DFT results

Crystal; Symmetry; Functional; Bulk modulus [GPa]; experimental value
Mg2MnF6; P4_2/mnm; r²SCAN+U; 102; -
RbBS2; R-3c; r²SCAN+rVV10; 19; -
Re3OsN; P-6m2; DFT-r2SCAN; 419; -
ScHf2ZrP4; P2/m; DFT-r2SCAN; 136; -
Na2BeB2O5; C2/c; DFT-r2SCAN; 64; -
antiferroelectric orthorhombic PbHfO3; -; BLYP; 104; bulk modulus = 142 GPa (orthorhombic perovskite)
LaZn2GaAl; Imm2; DFT-r2SCAN; 80; -
MgZrCd; P4/nmm; PET-OMat-S (machine-learned potential); 58; -
NaCl-type YbS; -; DFT-r2SCAN; 68; bulk modulus = 72 GPa (298 K)
YNi3B2; P6/mmm; DFT-r2SCAN; 201; -
RbAu3Cd5; Cmcm; DFT-r2SCAN; 48; -
ZrCu2Cd; Fm-3m; DFT-r2SCAN; 127; -